Simulation summary

| Formula | Symmetry | Method | Remark | Total magnetic moment per formula unit [μB] |
|---|---|---|---|---|
| Cd3Mg2TeS4 | Cmc2_1, orthorhombic | DFT (r2SCAN) | - | 0.00 |
| cerium fluorosulfide | P6_3/mmc, hexagonal | DFT (PBEsol) | another spin order may be lower | 0.98 |
| Al2RhTh | Cmcm, orthorhombic | DFT (r2SCAN) | - | 0.00 |
| YCrAs2 | R-3m | DFT (PBE) | - | 2.82 |
| Co2Ru3Ni | Amm2, orthorhombic | DFT (PBEsol) | another spin order may be lower | 1.85 |
| Ni4PtFeMn4 | P4/m, tetragonal | AM05 | another spin order may be lower | 20.48 |
| Fe2Co | Fmmm, orthorhombic | DFT (PBEsol) | another spin order may be lower | 6.85 |
| Ta3B7 | C2/m, monoclinic | DFT (PBE) | - | 0.00 |